At the r²SCAN+rVV10 level, PtTe₆Ti₂ (P3̄1m, trigonal) shows an electric field gradient Vzz at Ti of -2.07 ×10²¹ V/m², a Ti quadrupolar asymmetry parameter ηQ of 0.00, a magnitude of the Ti quadrupole coupling constant of 12.3 MHz, a Ti NQR frequency ν_NQR (highest line) of 2.65 MHz, an electric field gradient Vzz at Te of 41.9 ×10²¹ V/m² and a Te quadrupolar asymmetry parameter ηQ of 0.24.